Calculated properties

DFT (PBEsol) run on Zn5SeTe4 in R3m finished: mean atomic volume = 26.8 Å3/atom
r2SCAN+rVV10 run on cubic GaAs(110) with an orthorhombic AlInN2(100) [wurtzite (11-20)] overlayer finished: interfacial work of separation = 1.33 J/m², shortest nearest-neighbor distance across the interface = 1.93 Å, interface dipole (ID) = -0.731 eV
DFT (r2SCAN) run on CeZr3C2N2 in P6_3mc (remark: the magnetic order is undecided) finished: largest atomic magnetic moment = 0.29 Bohr magnetons, μ_0M = 0.03 T, magnitude of the spin polarization at the Fermi level = 45 %, ferromagnetic stabilization energy relative to the lowest competing magnetic order = 1 meV per magnetic atom
DFT (r2SCAN) run on Bi3SbO7 in C2221 finished: average Bader volume per Bi atom = 18.0 Å³, average Bader volume per Sb atom = 9.1 Å³, average Bader volume per O atom = 14.2 Å³
hybrid DFT (HSE06) run on (OF2)(CF4) in Cm finished: calculated E_g^dir = 6.17 eV
r2SCAN+U+rVV10 shifted to the HSE06 gap run on CsBiMn2Br8 in R32 finished: refractive index at 589 nm (E ⊥ c) = 2.04, index of refraction along c at a wavelength of 589 nm = 2.16
r2SCAN+rVV10 with HSE06 band edges run on Ti(0001)/1L BiOI (remark: this method failed a lab check: a barrier's change between two contacts, against spectra) finished: φ_Bp = 2.68 eV
DFT (r2SCAN) run on Sr2Ce2Ge2O in I4/mmm finished: μ_0M = 0.12 T, spin polarisation at the Fermi level = 80 %
DFT (r2SCAN) run on intermetallic V2FeGa in F-43m finished: interband ε_2 at 3 eV = 28, interband ε_2 at 5 eV = 8.3
r2SCAN+rVV10 run on C12H8AgN3O5 in P-1 finished: nearest-neighbour bond length d(N–H) = 1.01 Å, nearest-neighbour bond length d(C–H) = 1.08 Å, nearest-neighbour bond length d(C–O) = 1.24 Å, nearest-neighbour bond length d(O–N) = 1.25 Å, nearest-neighbour bond length d(C–N) = 1.33 Å, nearest-neighbour bond length d(Ag–N) = 2.25 Å
DFT (r2SCAN) run on Pr2(C2O4)(HPO3)2·4H2O in P-1 finished: elastic modulus c45 = -2.4 GPa, elastic modulus c46 = 0.8 GPa, elastic modulus c56 = 1.5 GPa
DFT (r2SCAN) run on titanium rhodium antimonide (Ti10RhSb5) in I422 finished: number of electrons in occupied 3d states per Ti atom = 3.0, band center ε_3d − E_F of occupied Ti states = -1.46 eV, number of electrons in occupied 4d states per Rh atom = 8.3, band center ε_4d − E_F of occupied Rh states = -2.97 eV, number of electrons in occupied 5s states per Sb atom = 1.5, band center ε_5s − E_F of occupied Sb states = -10.51 eV
DFT (r2SCAN) run on Zr2Au3Zn5 in Cmc21 finished: minimum Zn–Zn interatomic distance = 2.48 Å, nearest-neighbour bond length d(Au–Zn) = 2.52 Å, nearest-neighbour bond length d(Zr–Zn) = 2.93 Å
r2SCAN+rVV10 run on lanthanum thorium arsenide (LaTh3As4) in Cmmm finished: N_5d(E_F) of La in states/(eV·La atom) = 0.55, N_4f(E_F) of La in states/(eV·La atom) = 0.11, N_6d(E_F) of Th in states/(eV·Th atom) = 0.63, N_5f(E_F) of Th in states/(eV·Th atom) = 0.34, N_4s(E_F) of As in states/(eV·As atom) = 0.003, N_4p(E_F) of As in states/(eV·As atom) = 0.084
DFT (PBEsol) run on lutetium zirconium titanium phosphide (LuZrTi2P2) in I4mm, biaxial ε_∥ = +1.5%, (001) plane finished: lowest ω_opt(Γ) (< 0 if imaginary) = 123.2 cm⁻¹
DFT (r2SCAN) run on β-Si3N4 finished: square root of the c-axis mean-square displacement (MSD) of Si at 298 K = 0.048 Å, u_rms of Si perpendicular to c at 298 K = 0.052 Å, square root of the c-axis mean-square displacement (MSD) of N at 298 K = 0.056 Å, u_rms of N perpendicular to c at 298 K = 0.062 Å
r2SCAN+rVV10 run on barium tin sulfide (BaSn7S8) in R3 finished: formation energy from the elements = -0.72 eV per atom
DFT (r2SCAN) run on intermetallic Ti6MoRu in I4/mmm finished: optical reflectivity R at 450 nm = 53 %, optical reflectivity R at 550 nm = 56 %, optical reflectivity R at 633 nm = 56 %, optical reflectivity R at 650 nm = 55 %
r2SCAN+rVV10 with HSE06 band edges run on Mg2CdZnSe4 in I-42m, Li on Mg's site (remark: further charges may be stable) finished: emission linewidth at 300 K for electron capture by the 0 charge state = 0.40 eV
DFT (r2SCAN) run on Ba2MoO3F4 in Cc finished: mean atomic volume = 15.7 Å3/atom
r2SCAN+U run on radium cobalt fluoride (Ra2CoF6) in I4/mmm finished: number of electrons in occupied 3d states per Co atom = 7.2, normalized first moment of the occupied Co 3d projected density of states about the VBM = -2.21 eV, number of electrons in occupied 2p states per F atom = 5.8, normalized first moment of the occupied F 2p projected density of states about the VBM = -3.19 eV
DFT (r2SCAN) run on zinc manganese chromium sulfide (ZnMn3Cr8S16) in R3m, calculated at 300 K finished: third-order force as a percentage of the second-order force for classical thermal displacements = 17, 4ph percentage of the scattering rate of heat-carrying modes = 4, percentage contribution of tunneling to thermal conductivity = 3
DFT (r2SCAN) run on manganese gallium aluminum sulfide (MnGa2AlS6) in C2/c finished: mean vibrational frequency = 234 cm⁻¹, equivalent Debye temperature for the first phonon frequency moment = 449 K, largest gap in the vibrational density of states (VDOS) = 0 cm⁻¹, vibrational energy at 0 K = 43.5 meV per atom, gravimetric heat capacity at constant volume (298 K) = 0.534 J g⁻¹ K⁻¹
hybrid DFT (HSE06) run on lithium thallium iridium oxide (LiTl2IrO6) in C2/m finished: highest Ir on-site moment magnitude within atom-centered spheres = 0.90 Bohr magnetons, highest O on-site moment magnitude within atom-centered spheres = 0.14 Bohr magnetons
r2SCAN+U run on Sc2AlCrO6 in R3 finished: E_above_hull = 52 meV per atom, theoretical density = 4.32 g/cm3
DFT (r2SCAN) run on intermetallic CoNiGa2 in P4/mmm finished: incompressibility = 175 GPa
DFT (PBEsol) run on nickel zinc germanide (Ni2Zn2Ge) in P-3m1 finished: incompressibility = 141 GPa
r2SCAN+rVV10 run on strontium tin telluride (SrSn4Te6) in P1 finished: average Bader volume per Sr atom = 20.4 Å³, average Bader volume per Sn atom = 27.5 Å³, average Bader volume per Te atom = 42.0 Å³
DFT (r2SCAN) run on Ca3Al2P4 in C2/c, (100) surface finished: surface energy = 0.77 J/m²
HSE06 with r2SCAN's spin-orbit shift run on bilayer with MgCl2 on top of SnSe finished: calculated E_g(SnSe) = 1.51 eV, calculated E_g(MgCl2) = 7.44 eV
DFT (r2SCAN) run on intermetallic Sc3RhZn2 in Cmmm finished: DOS at the Fermi level = 0.58 per eV per atom
DFT (r2SCAN) run on SrAl2O4 in P63 finished: specific heat capacity at 300 K = 0.597 J g⁻¹ K⁻¹